Computed values

| crystal | symmetry | method | result |
|---|---|---|---|
| Ca$_4$P$_2$ClI | No. 166 | HSE06 | unit cell volume (hexagonal axes) 667.1 Å³; number of formula units Z 3; volume per atom 27.80 Å³ |
| BaCuGa2 | Cmcm | r2SCAN+SOC | unit cell volume (16 atoms) 365.2 Å³; volume per atom 22.82 Å³ |
| zinc-blende cadmium oxide | - | CHGNet 0.3.0 (machine-learned potential) | unit cell volume (8 atoms) 137.1 Å³ |
| Hf$_2$Ti$_3$N$_4$ | No. 164 | PBEsol | unit cell volume (9 atoms) 101.2 Å³ |
| Ba2Ti2SnO8 | C2/m | HSE06 | unit cell volume (26 atoms) 390.6 Å³ |
| Ag3V2O8 | P-1 | r2SCAN+U | unit cell volume 174.2 Å³; number of atoms in the cell 13 |
| spinel cadmium gallate | - | r2SCAN | unit cell volume 639.1 Å³; number of formula units Z 8 |
| La$_2$AuZn$_4$Al$_3$ | No. 115 | r2SCAN | unit cell volume 200.9 Å³; number of formula units Z 1 |
| Ba$_2$AuO$_4$ | No. 139 | HSE06 | unit cell volume (14 atoms) 227.3 Å³; volume per atom 16.24 Å³ |
| NaBaInAs$_2$ | No. 119 | HSEsol | unit cell volume 261.7 Å³; number of atoms in the cell 10; volume per atom 26.17 Å³ |
| Ni$_9$Hf$_7$Ti$_2$ | No. 8 | r2SCAN | unit cell volume 550.1 Å³; number of formula units Z 2; volume per atom 15.28 Å³ |
| NaKSeS | No. 156 | SCAN | unit cell volume 114.5 Å³; number of formula units Z 1 |
| Zn$_6$NAsBi$_2$ | No. 225 | PBEsol | unit cell volume 744.1 Å³; number of atoms in the cell 40; volume per atom 18.60 Å³ |
| NaLaSn$_2$O$_6$ | No. 225 | PBE | unit cell volume 540.5 Å³; number of atoms in the cell 40; volume per atom 13.51 Å³ |
| Ir3PtAl4 | Pmmm | r2SCAN | unit cell volume (8 atoms) 109.6 Å³ |
| AlCr$_2$O$_6$ | No. 136 | r2SCAN | unit cell volume 165.2 Å³; number of atoms in the cell 18; volume per atom 9.180 Å³ |
| Ge$_3$P$_4$ | No. 227 | HSE06 | unit cell volume 1069 Å³; number of formula units Z 8 |
| rubidium copper trichloride (RbCuCl$_3$) | No. 127 | r2SCAN | unit cell volume 244.8 Å³; number of atoms in the cell 10 |
| HfZr$_2$PtTe$_8$ | No. 10 | r2SCAN+D3(BJ) | unit cell volume (12 atoms) 356.2 Å³; volume per atom 29.68 Å³ |
| diamond (carbon) | - | r2SCAN+D3 | unit cell volume 44.88 Å³; number of atoms in the cell 8; volume per atom 5.610 Å³ |
| Sc$_4$RhZn | No. 216 | r2SCAN | unit cell volume (96 atoms) 1932 Å³; volume per atom 20.12 Å³ |
| Sr$_3$Nb$_2$O$_7$ | No. 139 | r2SCAN | unit cell volume (Z = 2) 335.8 Å³ |
| CsMnF$_2$ | No. 123 | r2SCAN+U | unit cell volume 163.8 Å³; number of atoms in the cell 8 |
| Li$_2$BeS$_2$ | No. 115 | r2SCAN+rVV10 | unit cell volume 145.4 Å³; number of atoms in the cell 10 |
| RbLiPbI$_4$ | No. 11 | r2SCAN+rVV10 | unit cell volume (Z = 2) 549.1 Å³ |
| RbNa2As | Fm-3m | r2SCAN | unit cell volume 420.6 Å³; number of formula units Z 4 |
| EuZn$_2$P$_2$ | No. 164 | r2SCAN+D3 | unit cell volume 96.30 Å³; number of formula units Z 1; volume per atom 19.26 Å³ |
| Cd$_2$Al$_3$CrS$_8$ | No. 166 | PBE | unit cell volume (hexagonal axes, 42 atoms) 831.6 Å³ |
| InAl7N8 | P3m1 | SCAN | unit cell volume 175.1 Å³; number of formula units Z 1 |
| ScNi$_4$N$_5$ | No. 123 | PBEsol | unit cell volume 135.5 Å³; number of atoms in the cell 10; volume per atom 13.55 Å³ |
| HoB2 | P6/mmm | revPBE+D3 | unit cell volume (Z = 1) 34.59 Å³; volume per atom 11.53 Å³ |
| Sm2Co12P7 | P-6 | PBE | unit cell volume 256.0 Å³; number of atoms in the cell 21 |